NbBeB (P-6m2) by PBE → unit cell volume 30.30 Å³, number of formula units Z 1
monoclinic RbLuGeSe3 (No. 11) by r2SCAN+rVV10 → unit cell volume (Z = 2) 354.0 Å³
LiCa3OsO6 (R-3c) by HSE06 → unit cell volume (hexagonal axes) 797.9 Å³, number of formula units Z 6
BiAlCl6 (R-3) by PBEsol → unit cell volume (hexagonal axes, Z = 3) 577.0 Å³
CdF2 (P42/mnm) by r2SCAN → unit cell volume 91.56 Å³, number of formula units Z 2
monoclinic YInSi2O7 (No. 5) by SevenNet-l3i5 (machine-learned potential) → unit cell volume (Z = 2) 283.0 Å³, volume per atom 12.86 Å³
rhombohedral NiZrO3 (No. 148) by r2SCAN → unit cell volume (hexagonal axes) 340.5 Å³, number of formula units Z 6
monoclinic Sr2Bi2O2S3 (No. 12) by r2SCAN → unit cell volume (Z = 2) 412.5 Å³
cubic La3ZnO (No. 221) by PBEsol → unit cell volume 121.2 Å³, number of atoms in the cell 5, volume per atom 24.24 Å³
LiNiZrO4 (Pmc21) by PBE+U → unit cell volume 150.9 Å³, number of formula units Z 2
δ′-Ti2N by r2SCAN → unit cell volume (12 atoms) 150.8 Å³
tetragonal Sr8Co3MnGa4As4O12 (No. 111) by PBEsol → unit cell volume 468.8 Å³, number of atoms in the cell 32, volume per atom 14.65 Å³
monoclinic CrVO3(OH) (No. 6) by r2SCAN+U+rVV10 → unit cell volume (Z = 1) 61.67 Å³
monoclinic KSnFI2 (No. 11) by rVV10 → unit cell volume 321.5 Å³, number of formula units Z 2
trigonal CaTlSbCl6 (No. 149) by SevenNet-l3i5 (machine-learned potential) → unit cell volume (9 atoms) 307.5 Å³
monoclinic Co4As3PS4 (No. 8) by PBEsol → unit cell volume (Z = 2) 335.2 Å³